Computed values

HSE06 gives magnetoplumbite-type Ga₁₂SrO₁₉(101̄0) (terminated by Sr (out of SrGa₆O₂) over O, half a plane of O, Ga₆O₂ (out of SrGa₆O₂) and 2 O, from the bulk band edges) a conduction band minimum below the vacuum level of 3.61 eV.